r2SCAN+rVV10 with HSE06 band edges run on HfS2 (R-3m), N-on-S substitution, site 6c at 0 0 0.21, in the growth that favours it most (remark: further charges may be stable) finished: defect formation energy E^f for a mid-gap Fermi level = 1.16 eV